{"formula": "NiCoFeF₆", "sg": "P4₂nm, No. 102", "xc": "hybrid DFT (HSE06)", "sizes of the largest moments within atomic spheres (Fe) [μB]": 3.47, "sizes of the largest moments within atomic spheres (Co) [μB]": 2.64, "sizes of the largest moments within atomic spheres (Ni) [μB]": 1.75}
{"formula": "Na2CoPt2O6", "sg": "C2/m", "xc": "hybrid DFT (HSE06)", "sizes of the largest moments within atomic spheres (Co) [μB]": 2.61}
{"formula": "LiPbMoF6", "sg": "P-31c", "xc": "hybrid DFT (HSE06)", "sizes of the largest moments within atomic spheres (Mo) [μB]": 1.75}
{"formula": "Tl₃Fe₂Cl₉", "sg": "P3̄m1, No. 164", "xc": "hybrid DFT (HSE06)", "sizes of the largest moments within atomic spheres (Fe) [μB]": 4.01, "sizes of the largest moments within atomic spheres (Cl) [μB]": 0.14}